Computed values

C10H14Cl2N10O [P2/c] by r²SCAN+rVV10 -> energy above the convex hull 119 meV per atom, cohesive energy of the solid 4.68 eV per atom, density ρ 1.66 g/cc
ordered Mg0.5Zn0.5Y [Fm-3m, cubic] by HISS -> softest optical mode frequency at q = 0 (negative if unstable) 106.0 cm^-1
gadolinium scandium carbide (Gd3ScC) [Pm-3m, cubic] by GGA-PBEsol -> ΔEf -0.02 eV per atom
sodium gallium chloride (Na4GaCl5) [C2/m, monoclinic] by GGA-PBEsol -> hole conductivity effective mass (directional harmonic mean) 2.090 mₑ
manganese boride (Mn5B2) [C2/c, monoclinic] by GGA-PBEsol -> near-Fermi-level density of states (DOS, window half-width ≈ 0.4 eV) 1.090 states/eV per atom, spin polarisation near the Fermi level 8.20 %, Hill shear modulus 113.9 GPa, VRH-averaged elastic modulus E 299.8 GPa, largest local spin magnetic moment μ_spin 1.041 μ_B, νH 0.316
Mg2Zn3SSe4 [R3m, rhombohedral], +0.8% equibiaxial strain in (10-10) by r²SCAN -> softest optical mode frequency at q = 0 (negative if unstable) 37.27 cm^-1
C6H8N4O6S2 [C2/c, monoclinic] by r²SCAN+rVV10 -> energy above the convex hull 217 meV per atom, cohesive energy of the solid 4.61 eV per atom, density ρ 1.95 g/cc
radium iron plutonium oxide (Ra2FePuO6) [Fm-3m, cubic] by r²SCAN+U -> magnitude of the spin contribution to the iron magnetic moment in the presence of SOC 3.99 μ_B, magnitude of the spin contribution to the plutonium magnetic moment in the presence of SOC 2.80 μ_B, net spin moment with SOC 7.83 μB per formula unit
V-W-Fe compound V2WFe [Pmma, orthorhombic] by r²SCAN+SOC -> orbital magnetic moment of iron with spins along the a axis 0.052 μ_B
C4H11NBr2 [Pnma, orthorhombic] by r²SCAN -> high-frequency dielectric constant ε∞ (r2SCAN) 2.76
francium europium bromide (FrEuBr3) [Cmcm, orthorhombic] by r²SCAN+rVV10 -> effective hole mass parallel to a 24 mₑ, hole effective mass along c 24 mₑ
Nb3CuAl3Si2 [P-62m] by r²SCAN -> g(EF) 0.51 per eV per atom
Ni9AlGe2 [P4/mmm] by r²SCAN -> 3d-projected electron count per Ni site in the occupied bands 8.9, EF-referenced center of mass of the occupied Ni 3d partial DOS -2.03 eV, 3p-projected electron count per Al site in the occupied bands 2.4, EF-referenced center of mass of the occupied Al 3p partial DOS -4.36 eV, 4s-projected electron count per Ge site in the occupied bands 1.5, EF-referenced center of mass of the occupied Ge 4s partial DOS -9.74 eV
Hf2RuPdSb2 [I-42d], holes by r²SCAN+SOC (remark: The undoped crystal's own electrons and holes change the coefficient by 10 μV/K or more up to 10¹⁸ per cm³ at 900 K, and the second set's often at heavier doping and lower temperature too. Those values hang on the gap, and on giving electrons and holes the same relaxation time. HSE06 gives these bands a gap of 1.12 eV) -> Seebeck coefficient S at T = 300 K and doping concentration 1e+18 cm⁻³ 567 μV K⁻¹, Seebeck coefficient S at T = 300 K and doping concentration 1e+19 cm⁻³ 370 μV K⁻¹, Seebeck coefficient S at T = 300 K and doping concentration 1e+20 cm⁻³ 185 μV K⁻¹, Seebeck coefficient S at T = 300 K and doping concentration 1e+21 cm⁻³ 64 μV K⁻¹
rhombohedral KIO3 [R3m] by r²SCAN -> ratio of bulk modulus to shear modulus 1.78, P-wave velocity VP 3.41 km s⁻¹, S-wave velocity VS 1.93 km s⁻¹, average sound velocity 2.15 km s⁻¹, Debye temperature 245 K, minimum lattice thermal conductivity κ_min 0.59 W/mK
strontium rhodium copper arsenide (Sr2Rh3CuAs4) [P-4m2, tetragonal] by r²SCAN -> Sr 4d partial density of states at the Fermi level per eV per Sr atom 0.33, Rh 4d partial density of states at the Fermi level per eV per Rh atom 0.75, Cu 3d partial density of states at the Fermi level per eV per Cu atom 0.20, As 4s partial density of states at the Fermi level per eV per As atom 0.061, As 4p partial density of states at the Fermi level per eV per As atom 0.43
La4MgGa2 [R-3m] by r²SCAN -> 4p-projected electron count per Ga site in the occupied bands 2.3, EF-referenced center of mass of the occupied Ga 4p partial DOS -1.32 eV
strontium magnesium tin oxide (Sr2MgSnO5) [Cmc2_1, orthorhombic] by r²SCAN -> elastic stiffness constant C44 67.2 GPa, elastic stiffness constant C55 37.4 GPa, elastic stiffness constant C66 67.6 GPa
potassium terbium erbium telluride (K2TbErTe4) [P2/m, monoclinic] by r²SCAN+rVV10 (remark: 4f levels left out) -> energy above the convex hull 0.0 meV per atom, density ρ 5.48 g/cc, SOC-corrected formation energy -1.636 eV per atom
rubidium neodymium telluride (RbNdTe2) [R-3m, rhombohedral] by r²SCAN+rVV10 shifted to the HSE06 gap -> refractive index at 589 nm (E ⊥ c) 2.89, real part of the refractive index for E ∥ c at 589 nm 2.58
sodium indium bromide (NaInBr3) [R3, rhombohedral] by r²SCAN+rVV10 shifted to the HSE06 gap -> calculated absorption onset relative to the band gap 0.21 eV, direct-transition absorption onset at α = 10 × 10⁴ cm⁻¹ 2.71 eV, α at 589 nm (direct transitions only) 0.00 per μm, ideal solar cell efficiency for a 0.5 μm thick absorber with direct absorption only 6.8 %
Mg-Co-Ni compound MgCoNi [Imma, orthorhombic] by r²SCAN -> real dielectric function ε1(633 nm) -11, imaginary part of the dielectric constant at a wavelength of 633 nm 18
PuFeH5 [Immm] by r²SCAN -> nearest-neighbour bond length d(Fe–H) 1.58 Å, nearest-neighbour bond length d(Pu–H) 2.34 Å
Er-Zn-Ga compound ErZnGa [P6_3/mmc, hexagonal] by r²SCAN -> reflectance dip wavelength 470 nm, reflectance at the dip 38 %